Compound	Space group	Method	Mode-averaged longitudinal polar-optical phonon energy [meV]
LuRa2SbO6	#225	r²SCAN	59